[r2SCAN+rVV10] CsI₂Br (space group Pnma, orthorhombic): volume of the conventional unit cell = 680.6 Å³, number of atoms in the cell = 16